Iron replacing magnesium in Mg$_{2}$N$_{2}$Sr (P$\bar{3}$m1) was studied in r2SCAN with HSE06 band edges, where its no-phonon line energy for hole trapping by the defect in charge state 0 equals 1.91 eV, its lattice reorganization energy λ (h⁺ capture, initial q = 0) equals 1.00 eV, its mean energy of the phonons coupled to hole capture by a centre of charge 0 equals 35 meV, its Huang–Rhys factor (lower bound) for hole capture in the 0 charge state equals 29.0, its classical hole capture barrier from the configuration coordinate diagram (initial charge 0) equals 0.21 eV and its vertical emission energy for radiative hole capture by the 0 state equals 0.91 eV.

A missing phosphorus atom in CuAu-type In$_{0.5}$Ga$_{0.5}$P was studied in HSE06 hybrid DFT, where its no-phonon line energy for hole trapping by the defect in charge state 0 equals 1.27 eV, its lattice reorganization energy λ (h⁺ capture, initial q = 0) equals 0.45 eV, its mean energy of the phonons coupled to hole capture by a centre of charge 0 equals 20 meV, its Huang–Rhys factor (lower bound) for hole capture in the 0 charge state equals 22.3, its classical hole capture barrier from the configuration coordinate diagram (initial charge 0) equals 0.36 eV and its vertical emission energy for radiative hole capture by the 0 state equals 0.81 eV.

Within r2SCAN with HSE06 band edges, nitrogen replacing oxygen in LN-type O$_{3}$SnZn is found to have a no-phonon line energy for hole trapping by the defect in charge state -1 of 2.30 eV.

Within r2SCAN with HSE06 band edges, a missing tin atom in stannite-type CdCu$_{2}$Se$_{4}$Sn is found to have a no-phonon line energy for hole trapping by the defect in charge state +1 of 0.33 eV, a lattice reorganization energy λ (h⁺ capture, initial q = +1) of 0.11 eV, a mean energy of the phonons coupled to hole capture by a centre of charge +1 of 14 meV, a Huang–Rhys factor (lower bound) for hole capture in the +1 charge state of 7.9, a classical hole capture barrier from the configuration coordinate diagram (initial charge +1) of 0.10 eV and a vertical emission energy for radiative hole capture by the +1 state of 0.22 eV.

Interstitial oxygen in Bi$_{2}$O$_{6}$Sr (P$\bar{3}$1m) was studied in r2SCAN with HSE06 band edges, where its zero-phonon transition energy for electron capture by the q = +2 defect equals 1.79 eV and its classical nonradiative multiphonon (NMP) barrier for electron capture in charge state +2 equals 0.00 eV.

Within r2SCAN with HSE06 band edges, Mn on Dy's site in Dy2OS2 (Pnma) (site 4c at 0.16 0.25 0.76) is found to have a zero-phonon transition energy for electron capture by the q = 0 defect of 1.89 eV.

Within r2SCAN with HSE06 band edges, fluorine replacing oxygen in HInO$_{4}$Se (P$\bar{1}$) (atomic position 2i: 0.35, 0.88, 0.31) (remark: further charges may be stable) is found to have a no-phonon line energy for hole trapping by the defect in charge state 0 of 3.32 eV, a lattice reorganization energy λ (h⁺ capture, initial q = 0) of 1.80 eV, a mean energy of the phonons coupled to hole capture by a centre of charge 0 of 48 meV, a Huang–Rhys factor (lower bound) for hole capture in the 0 charge state of 37.2, a classical hole capture barrier from the configuration coordinate diagram (initial charge 0) of 0.32 eV and a vertical emission energy for radiative hole capture by the 0 state of 1.52 eV.

Within r2SCAN with HSE06 band edges, yttrium replacing barium in scheelite-type BaMoO$_{4}$ (remark: further charges may be stable) is found to have a no-phonon line energy for hole trapping by the defect in charge state 0 of 4.29 eV, a lattice reorganization energy λ (h⁺ capture, initial q = 0) of 1.03 eV, a mean energy of the phonons coupled to hole capture by a centre of charge 0 of 78 meV, a Huang–Rhys factor (lower bound) for hole capture in the 0 charge state of 13.2, a classical hole capture barrier from the configuration coordinate diagram (initial charge 0) of 2.58 eV and a vertical emission energy for radiative hole capture by the 0 state of 3.26 eV.